According to r²SCAN+U+SOC, CB electrons in Li$_2$NiO$_3$ in No. 12 has a peak relaxation-time-normalized power factor at 300 K of 13 ×10¹⁰ W/(m K² s), a peak relaxation-time-normalized power factor at 600 K of 36 ×10¹⁰ W/(m K² s) and a peak relaxation-time-normalized power factor at 900 K of 47 ×10¹⁰ W/(m K² s).